beta-V2O5 (P21/m) | r2SCAN+D4 | exfoliation energy: 20.2 meV/Å² | exfoliation energy without the dispersion term: 6.9 meV/Å²
SrAcFeO$_{4}$ (I4mm), moments aligned in the same direction | PBEsol | net magnetic moment: 0.50 μB per atom
BaW$_{2}$TeO$_{9}$ (P2$_{1}$), K substituting for Ba, growth conditions giving the lowest defect formation energy | r2SCAN with HSE06 band edges | formation energy with Fermi level at valence band top (charge +1): 1.17 eV | formation energy with Fermi level at valence band top (charge 0): 1.87 eV | formation energy with Fermi level at valence band top (charge -1): 2.85 eV
Rb3KMo2O8 (P-3m1) | r2SCAN + SOC | valence spin splitting: 0.00 meV | valence spin splitting coefficient α: 0.00 eV Å | conduction spin splitting: 0.00 meV | conduction spin splitting coefficient α: 0.00 eV Å
LuNbO4 (Cmc21) | LDA | hole mass (harmonic mean over directions): 1.847 m_e
PICl$_{6}$ (P$\bar{4}$2$_{1}$m), at a pressure of 4 GPa | DD-RSH-CAM | calculated band gap: 4.74 eV
HgBeSe2 (Pna21), F on Se's site, site 4a at 0.05 0.6 0.67 | r2SCAN with HSE06 band edges | transition level above valence band (+1/-1): 1.20 eV | transition level below conduction band (+1/-1): 0.72 eV
YCuGa (C2/m) | PBEsol | bulk modulus: 91 GPa
CoNi$_{3}$Rh (C2/c) | r2SCAN | net magnetic moment: 1.01 μB per atom
Ti$_{5}$Fe$_{4}$Ag (P4/mmm) | r2SCAN | largest spin moment within a sphere: 1.58 μB
RbTl$_{2}$AgBr$_{4}$ (Cmcm) | r2SCAN+rVV10 | field gradient Vzz (Rb): -1.11 ×10²¹ V/m² | field gradient's asymmetry (Rb): 0.09 | quadrupole coupling size (Rb): 3.58 MHz | highest NQR line (Rb): 1.79 MHz | field gradient Vzz (Tl): 2.63 ×10²¹ V/m² | field gradient's asymmetry (Tl): 0.79
Na$_{5}$Eu$_{4}$Si$_{4}$O$_{16}$F (I$\bar{4}$), T = 300 K | r2SCAN | cubic forces at classical thermal displacements percent of harmonic: 15 | tunnelling percent of conductivity: 52
La$_{16}$Al$_{13}$ (P$\bar{6}$2m), (10$\bar{1}$0) surface, top layer Al, then 2 La | r2SCAN | tensile surface stress averaged over directions: 1.0 N/m
MnInGaAlO$_{6}$ (P1) | r2SCAN | net magnetic moment: 0.00 μB per atom
Cu$_{2}$VO$_{5}$ (P$\bar{1}$), ISPIN = 1 | r2SCAN | volume: 11.6 Å³ per atom
CuHg2AlS4 (I-4) | r2SCAN shifted to the HSE06 gap | calculated onset above band gap: 0.02 eV | onset of direct absorption at 10 per μm: 2.67 eV | direct absorption at 589 nm: 6.8 per μm | efficiency of an ideal solar cell 0.5 μm thick by direct absorption: 32.5 %
ScAg$_{3}$Au$_{12}$ (P4/mmm) | r2SCAN | states at Fermi level with spin-orbit coupling: 0.35 per eV per atom
C$_{20}$H$_{36}$NiS$_{8}$ (P$\bar{1}$) | r2SCAN+rVV10 shifted to the HSE06 gap | calculated onset above band gap: 0.15 eV | onset of direct absorption at 10 per μm: 0.86 eV | direct absorption at 589 nm: 0.16 per μm | efficiency of an ideal solar cell 0.5 μm thick by direct absorption: 10.0 %
SrAu2O2 (I41/amd) | r2SCAN+D3(BJ)-ATM | mean electron effective mass: 0.15 electron masses
ordered Mo$_{0.75}$W$_{0.25}$S$_{3}$ (P1) | r2SCAN | lowest optical phonon at the zone centre (negative if imaginary): 17.33 cm⁻¹
Cl<sub>6</sub>IrNaTl<sub>2</sub> (Fm-3m, cubic) | r2SCAN+rVV10 | energy above hull: 22 meV/atom | cohesive energy: 3.35 eV/atom | density: 5.62 g/cm³ | formation energy with spin-orbit coupling: -1.189 eV/atom
TiO$_{2}$ (titania) (Pnma), mobile holes (h⁺) | r2SCAN + SOC | Seebeck coefficient at 600 K (doping 1e+18 per cm³): 814 μV/K | Seebeck coefficient at 600 K (doping 1e+19 per cm³): 616 μV/K | Seebeck coefficient at 600 K (doping 1e+20 per cm³): 418 μV/K | Seebeck coefficient at 600 K (doping 1e+21 per cm³): 225 μV/K
ZrGeTe$_{3}$Se (Cmc2$_{1}$) | r2SCAN+rVV10 | elastic constant (C44): 20.9 GPa | elastic constant (C55): 21.8 GPa | elastic constant (C66): 12.7 GPa
BaAl2SiS6 (P1) | r2SCAN (remark: signs depend on the cell's orientation) | electrons' part of the Pockels coefficient (r33): -0.83 pm/V | electrons' part of the Pockels coefficient (r21): 0.76 pm/V | electrons' part of the Pockels coefficient (r43): 1.02 pm/V | electrons' part of the Pockels coefficient (r22): -0.82 pm/V | electrons' part of the Pockels coefficient (r11): -1.27 pm/V | electrons' part of the Pockels coefficient (r62): 0.78 pm/V